Calculated properties

* HgZn₅Se₄Te₂ in P31m: r²SCAN conventional cell volume (Z = 1) 308.1 Å³
* Sb in P6₃/mmc: optB88-vdW conventional cell volume 55.77 Å³, number of atoms in the cell 2, volume per atom 27.88 Å³
* Sc₄Ni₅Zn in P4/mmm: r²SCAN volume of the unit cell 147.8 Å³, number of formula units Z 1
* InAlSb₂ in P6₃mc: r²SCAN cell volume V 241.3 Å³, number of atoms in the cell 8
* TiCu₃Al₂ in P4/mmm: GGA-PBEsol unit-cell volume (Z = 1) 79.20 Å³
* RbLa₂AuS₄ in Cmcm: r²SCAN+rVV10 conventional cell volume 860.2 Å³, number of formula units Z 4, volume per atom 26.88 Å³
* NiAlNO in P4/nmm: GGA-PBEsol conventional cell volume 83.37 Å³, number of formula units Z 2
* KRb2TiCl6 in R-3: GGA-PBEsol unit cell volume (hexagonal axes) 883.9 Å³, number of formula units Z 3
* SrGaAlTe4 in P4/nbm: r²SCAN+D3(BJ)-ATM unit cell volume (14 atoms) 459.7 Å³
* Zr3Pd4Bi2As2 in I-42m: HSE06 unit cell volume 483.5 Å³, number of atoms in the cell 22
* La₄Se₃S₃ in Pmc2₁: HSE06 unit cell volume (20 atoms) 532.6 Å³
* K₂HfF₆ in Cccm: r²SCAN cell volume V (36 atoms) 548.6 Å³
* TaV₂Mo₂Si₁₀ in I4/mmm: GGA-PBEsol cell volume V 396.4 Å³, number of atoms in the cell 30, volume per atom 13.21 Å³
* BiCuOTe in P4/nmm: r²SCAN volume of the conventional unit cell 156.3 Å³, number of atoms in the cell 8
* ZrOSe in P4/nmm: r²SCAN+rVV10 conventional cell volume (Z = 2) 102.0 Å³
* ZrIrSi in Pnma: r²SCAN cell volume 192.4 Å³, number of formula units Z 4
* chalcopyrite CuInSe₂: MACE-MPA-0 (machine-learned potential) volume of the conventional unit cell (Z = 4) 406.9 Å³, volume per atom 25.43 Å³
* B2 YMg in Pm-3m: GGA-PBEsol unit cell volume (2 atoms) 53.10 Å³, volume per atom 26.55 Å³
* PtNiAl₂ in Pmn2₁: GGA-PBEsol unit cell volume (8 atoms) 108.8 Å³, volume per atom 13.60 Å³
* Na₂CdSnS₄ in C2: revPBE conventional cell volume 460.6 Å³, number of atoms in the cell 16
* Pt₇Pb in Fm3̄m: r²SCAN unit cell volume (Z = 4) 519.6 Å³
* Al₂PAs in R3̄m: GGA-PBEsol volume of the unit cell (hexagonal axes) 203.7 Å³, number of atoms in the cell 12
* LiPt₂Bi₄ in R3̄m: optB86b-vdW unit cell volume (hexagonal axes) 520.8 Å³, number of atoms in the cell 21
* VS₂ in P4₂/mnm: LDA unit cell volume (6 atoms) 98.04 Å³
* rock-salt CdTe in Fm-3m: GGA-PBEsol conventional cell volume 215.8 Å³, number of atoms in the cell 8
* ScGaO3 in Cm: MACE-MPA-0 (machine-learned potential) volume of the conventional unit cell (Z = 4) 234.3 Å³, volume per atom 11.72 Å³
* Li₂MgIrSi in R3m: r²SCAN unit cell volume (hexagonal axes) 212.7 Å³, number of atoms in the cell 15
* K₃Ag₅F₈ in Amm2: HSE06 cell volume V 531.1 Å³, number of formula units Z 2
* fluorite-type HgF₂: BLYP unit cell volume 186.0 Å³, number of atoms in the cell 12, volume per atom 15.50 Å³
* Y₁₆FeW₇O₄₈ in P1: r²SCAN volume of the conventional unit cell 930.2 Å³, number of formula units Z 1
* Mg₃Sb₂ in Pn3̄m: r²SCAN cell volume V 290.0 Å³, number of formula units Z 2
* In2S3 in R-3m: PET-MAD-S 1.6+D3(BJ) (machine-learned potential) unit cell volume (hexagonal axes, Z = 3) 334.0 Å³, volume per atom 22.27 Å³